{"formula": "RuFeNiAl", "sg": "F-43m", "xc": "PBE", "magnetic moment per formula unit [μB]": 4.10}
{"formula": "Zr4C3N", "sg": "R-3m", "xc": "r2SCAN", "magnetic moment per formula unit [μB]": 0.00}
{"formula": "CuPd2F6", "sg": "P21/c", "xc": "r2SCAN", "magnetic moment per formula unit [μB]": 0.00}
{"formula": "LaMnP2", "sg": "R-3m", "xc": "r2SCAN", "remark": "another spin order may be lower", "magnetic moment per formula unit [μB]": 3.54}
{"formula": "1T-chromium disulfide", "xc": "r2SCAN+rVV10", "magnetic moment per formula unit [μB]": 2.12}
{"formula": "MoSe2 (molybdenum diselenide)", "sg": "Pa-3", "xc": "HSE06", "remark": "another spin order may be lower", "magnetic moment per formula unit [μB]": 2.03}
{"formula": "PuV4N4", "sg": "I4/m", "xc": "r2SCAN", "magnetic moment per formula unit [μB]": 0.00}
{"formula": "Ca2PbO4 (calcium plumbate)", "sg": "Pbam", "xc": "r2SCAN", "magnetic moment per formula unit [μB]": 0.00}
{"formula": "Cu3Cr2F17", "sg": "P-1", "xc": "r2SCAN+U+rVV10", "magnetic moment per formula unit [μB]": 0.00}
{"formula": "LiBaAgSiTe4", "sg": "I-4", "xc": "HSE06+D3", "magnetic moment per formula unit [μB]": 0.00}
{"formula": "Ba2Pd2Au", "sg": "Cmcm", "xc": "r2SCAN", "magnetic moment per formula unit [μB]": 0.00}
{"formula": "Y2TiNiO6", "sg": "P21/c", "xc": "RPBE", "remark": "other calculations of this phase find no net moment", "magnetic moment per formula unit [μB]": 2.00}
{"formula": "Y2Co2Al", "sg": "Immm", "xc": "vdW-DF-cx", "magnetic moment per formula unit [μB]": 0.00}
{"formula": "Rb2Zn3O4", "sg": "C2/c", "xc": "r2SCAN", "magnetic moment per formula unit [μB]": 0.00}
{"formula": "FeNiB2", "sg": "Amm2", "xc": "LDA", "remark": "other calculations of this phase find no net moment", "magnetic moment per formula unit [μB]": 1.02}
{"formula": "Cd2MnI2Cl4", "sg": "C2/m", "xc": "HSE06", "remark": "another spin order may be lower", "magnetic moment per formula unit [μB]": 5.00}
{"formula": "Rb3NpO4", "sg": "P2/c", "xc": "r2SCAN+U", "magnetic moment per formula unit [μB]": 2.0}
{"formula": "Y9Co8Ga7", "sg": "Pm", "xc": "r2SCAN", "magnetic moment per formula unit [μB]": 0.21}
{"formula": "ScCo2Ag", "sg": "P4/mmm", "xc": "r2SCAN+SOC", "remark": "another spin order may be lower", "magnetic moment per formula unit [μB]": 1.75}
{"formula": "ScVBi2O6", "sg": "C2/c", "xc": "r2SCAN", "remark": "another spin order may be lower", "magnetic moment per formula unit [μB]": 2.0}
{"formula": "K2TeCl6 (potassium hexachlorotellurate)", "sg": "P21/c", "xc": "HSEsol", "magnetic moment per formula unit [μB]": 0.00}
{"formula": "Rh8Co", "sg": "I4/mmm", "xc": "LDA", "remark": "not the ground state", "magnetic moment per formula unit [μB]": 0.82}
{"formula": "garnet-type calcium scandium germanate", "xc": "r2SCAN", "magnetic moment per formula unit [μB]": 0.00}
{"formula": "MgNiP2O7", "sg": "C2", "xc": "r2SCAN+U", "magnetic moment per formula unit [μB]": 0.00}